formula; symmetry; method; unit cell volume [Å³]; number of formula units Z; volume per atom [Å³]
hexagonal Ir2Ni2GeSi; P-6m2; MACE-MPA-0 (machine-learned potential); 75.91; 1; 12.65